Li3Ca3Bi2Sb (space group P-62m); r2SCAN+rVV10; calculated minimum direct band gap with spin-orbit coupling 0.83 eV
orthorhombic SnAl2O4F2 (space group Pnma, orthorhombic); r²SCAN; calculated minimum direct band gap with spin-orbit coupling 3.76 eV
rhombohedral PbGe2I6 (space group R-3m, rhombohedral); r2SCAN+rVV10; calculated minimum direct band gap with spin-orbit coupling 1.92 eV
triclinic Au2Cu2Se7 (space group P-1, triclinic); r2SCAN+rVV10; calculated minimum direct band gap with spin-orbit coupling 0.60 eV
orthorhombic BiAsO4 (space group Pmn2_1, orthorhombic); r²SCAN; calculated minimum direct band gap with spin-orbit coupling 2.96 eV
Sr2PdHfO6 (space group P21/c); r²SCAN; calculated minimum direct band gap with spin-orbit coupling 1.69 eV
CsSbSiS4 (space group P21/m); r2SCAN+rVV10; calculated minimum direct band gap with spin-orbit coupling 2.14 eV
BaTlBi (space group P3m1); r2SCAN+rVV10; calculated minimum direct band gap with spin-orbit coupling 0.32 eV
rhombohedral Bi2S3O12 (space group R-3c, rhombohedral); r²SCAN; calculated minimum direct band gap with spin-orbit coupling 3.34 eV
monoclinic SnSiSe3 (space group P2_1/c, monoclinic); r2SCAN+rVV10; calculated minimum direct band gap with spin-orbit coupling 1.81 eV
monoclinic Th(SO4)2·9H2O (space group P2_1/m, monoclinic); r2SCAN+rVV10; calculated minimum direct band gap with spin-orbit coupling 5.62 eV
orthorhombic TaAg2CsTe4 (space group Ama2, orthorhombic); r2SCAN+rVV10; calculated minimum direct band gap with spin-orbit coupling 1.45 eV
PtGeSe4 (space group C2/m); r2SCAN+rVV10; calculated minimum direct band gap with spin-orbit coupling 0.96 eV
tetragonal Sn2Ba3O7 (space group I4/mmm, tetragonal); r²SCAN; calculated minimum direct band gap with spin-orbit coupling 2.90 eV
orthorhombic MgRbI3 (space group Pnma, orthorhombic); r2SCAN+rVV10; calculated minimum direct band gap with spin-orbit coupling 3.66 eV
monoclinic RaSeO3 (space group P2_1/m, monoclinic); r²SCAN; calculated minimum direct band gap with spin-orbit coupling 4.46 eV
monoclinic SnZnKRb (space group P2_1/m, monoclinic); r²SCAN; calculated minimum direct band gap with spin-orbit coupling 0.69 eV
monoclinic La2OI3 (space group C2/m, monoclinic); r2SCAN+rVV10; calculated minimum direct band gap with spin-orbit coupling 0.98 eV
orthorhombic Re2O13S2 (space group Pbcm, orthorhombic); r2SCAN+rVV10; calculated minimum direct band gap with spin-orbit coupling 2.49 eV